Computed values

Crystal, Symmetry, Functional, Result
TlUH2F8, "P-1, triclinic", r²SCAN+rVV10, local magnetic moment on U 0.86 Bohr magnetons
Eu2Si2O7, "Pnma, orthorhombic", r²SCAN, local magnetic moment on Eu 5.94 Bohr magnetons